MgCdHgTe3 (space group Imm2)
functional: PET-OMAD-S (machine-learned potential)
cell volume V (12 atoms): 408.7 Å³
volume per atom: 34.06 Å³

intermetallic ScRhNiIn (space group No. 44)
functional: DFT-PBEsol
cell volume V (8 atoms): 124.5 Å³

aluminum lutetium oxide (AlLuO$_{3}$) (space group No. 156)
functional: DFT-PBEsol
cell volume V: 57.03 Å³
number of atoms in the cell: 5

C18H20CdN6O8 (space group P-1)
functional: r2SCAN+rVV10
cell volume V (53 atoms): 468.0 Å³
volume per atom: 8.830 Å³